{"compound": "α-cesium antimony chloride", "space_group": "P-3m1", "method": "r2SCAN+rVV10", "mass density [g/cm3]": 3.55, "E_hull (compound itself excluded from the hull) [meV/atom]": -17, "E_coh [eV atom⁻¹]": 3.13}